r²SCAN+DMFT at 600 K with a fixed double counting, paramagnetic run on Ge3 Ru8 Sn1 Ti1 V3 (Pm-3m), double counting: fixed, bands: r2scan, kelvin: 600 finished: charge gap of the paramagnetic DMFT solution = 0.0 eV, largest long-lived local moment along one axis in paramagnetic DMFT = 0.90 μB, maximum instantaneous local moment along a single axis (DMFT) = 1.94 μB
PBEsol+DMFT at 600 K, paramagnetic run on Ag8 F24 Rb7 (Pm-3m), double counting: following, kelvin: 600 finished: charge gap of the paramagnetic DMFT solution = 0.0 eV, correlation-induced mass enhancement calculated with DMFT = 4.10, DMFT Sommerfeld coefficient C_el/T per formula unit = 99.6 mJ/(mol K²), largest long-lived local moment along one axis in paramagnetic DMFT = 0.72 μB, maximum instantaneous local moment along a single axis (DMFT) = 0.98 μB
r²SCAN+DMFT at 600 K with J = 1.2 eV and a fixed double counting, paramagnetic run on Mn2 Si1 V1 (Fm-3m), j: 1.2, double counting: fixed, bands: r2scan, kelvin: 600 finished: charge gap of the paramagnetic DMFT solution = 0.0 eV, largest long-lived local moment along one axis in paramagnetic DMFT = 0.59 μB, maximum instantaneous local moment along a single axis (DMFT) = 2.14 μB
PBEsol+DMFT at 600 K with a fixed double counting, paramagnetic run on LaYFe2Rh2GeSi3 (P4mm), double counting: fixed, bands: pbesol, kelvin: 600 finished: charge gap of the paramagnetic DMFT solution = 0.0 eV, correlation-induced mass enhancement calculated with DMFT = 2.00, DMFT Sommerfeld coefficient C_el/T per formula unit = 32.9 mJ/(mol K²), largest long-lived local moment along one axis in paramagnetic DMFT = 1.10 μB, maximum instantaneous local moment along a single axis (DMFT) = 2.04 μB
r²SCAN+DMFT at 600 K with a fixed double counting, paramagnetic run on In1 Nb1 Ti1 V1 (F-43m), double counting: fixed, bands: r2scan, kelvin: 600 finished: charge gap of the paramagnetic DMFT solution = 0.0 eV, correlation-induced mass enhancement calculated with DMFT = 1.34, DMFT Sommerfeld coefficient C_el/T per formula unit = 12.5 mJ/(mol K²), largest long-lived local moment along one axis in paramagnetic DMFT = 0.48 μB, maximum instantaneous local moment along a single axis (DMFT) = 2.00 μB
r²SCAN+DMFT at 600 K with a fixed double counting, paramagnetic run on Co1 Pd2 Sb1 (I4/mmm), double counting: fixed, bands: r2scan, kelvin: 600 finished: charge gap of the paramagnetic DMFT solution = 0.0 eV
r²SCAN+DMFT at 600 K with a fixed double counting, paramagnetic run on ZrCoRhIn (F-43m), double counting: fixed, bands: r2scan, kelvin: 600 finished: charge gap of the paramagnetic DMFT solution = 0.0 eV, largest long-lived local moment along one axis in paramagnetic DMFT = 0.71 μB, maximum instantaneous local moment along a single axis (DMFT) = 1.52 μB
r²SCAN+DMFT at 600 K with a fixed double counting, paramagnetic run on Al2 C1 Nb3 (P4132) finished: charge gap of the paramagnetic DMFT solution = 0.0 eV, correlation-induced mass enhancement calculated with DMFT = 1.10, DMFT Sommerfeld coefficient C_el/T per formula unit = 3.8 mJ/(mol K²), maximum instantaneous local moment along a single axis (DMFT) = 1.68 μB, largest long-lived local moment along one axis in paramagnetic DMFT = 0.00 μB